Within r2SCAN, PbAlIO6 (space group P312) (at 600 K) is found to have a median velocity of phonons carrying heat along the worst-conducting direction of 1.8 km s⁻¹ and a median relaxation time τ of the heat carriers in the most thermally resistive direction of 5.7 ps.